First-principles data

a-Be0.9Ti0.1O1.1–4H-SiC interface; r2SCAN with hybrid band edges (remark: a learned potential made the glass; this method failed a lab check: barrier for electrons); electron barrier 1.042 eV
Pnma Cr3C2(001)/R-3m B6O(10-11) stack; r2SCAN+rVV10 with HSE06 band edges (remark: this method failed a lab check: a barrier's change between two metals on one substrate); electron barrier 1.07 eV; hole barrier 1.73 eV
Fm-3m NdS(100)/Pnma SrCaSn(001) stack; r2SCAN+rVV10 with HSE06 band edges (remark: this method failed a lab check: a barrier's change between two metals on one substrate; 4f levels left out); electron barrier 0.43 eV; hole barrier 0.19 eV
NiSi contact on CdZnTe2(001); r2SCAN with HSE06 band edges (remark: this method failed a lab check: a barrier's change between two contacts on one III–V crystal; this method failed a lab check: a barrier's change between two nitrides or other such compounds on Si or Ge); electron barrier 0.890 eV; hole barrier 0.587 eV